BaSrMgMoO6 (F-43m); DFT-r2SCAN; volume of the conventional unit cell (Z = 4): 512.4 Å³; volume per atom: 12.81 Å³
SrBiAsO6 (No. 149); PET-OMAD-S (machine-learned potential); volume of the conventional unit cell: 128.8 Å³; number of formula units Z: 1
TaWAl4 (No. 65); DFT-PBE; volume of the conventional unit cell: 190.9 Å³; number of formula units Z: 2; volume per atom: 15.91 Å³
W3Mo (No. 166); HISS; volume of the conventional unit cell (hexagonal axes): 187.5 Å³; number of atoms in the cell: 12
K2PdF4 (No. 12); r2SCAN+rVV10; volume of the conventional unit cell: 232.5 Å³; number of atoms in the cell: 14; volume per atom: 16.61 Å³
Li2NbBiO6 (No. 146); PET-OMAD-S+D3(BJ) (machine-learned potential); volume of the conventional unit cell (hexagonal axes, Z = 3): 337.3 Å³
Ti3CuN (No. 63); DFT-r2SCAN; volume of the conventional unit cell: 260.8 Å³; number of atoms in the cell: 20
Sc4PbGe3 (No. 8); PET-OMAD-S (machine-learned potential); volume of the conventional unit cell: 321.5 Å³; number of formula units Z: 2
CsTiBr3 (P63/mmc); PET-OMat-S (machine-learned potential); volume of the conventional unit cell (10 atoms): 334.1 Å³
NaPd2 (No. 227); vdW-DF3-opt1; volume of the conventional unit cell: 422.2 Å³; number of atoms in the cell: 24; volume per atom: 17.59 Å³
PtPb4 (No. 125); r2SCAN+rVV10; volume of the conventional unit cell: 269.1 Å³; number of formula units Z: 2
FePt3 (P4/mmm); EAM (force field); volume of the conventional unit cell (Z = 1): 55.68 Å³; volume per atom: 13.92 Å³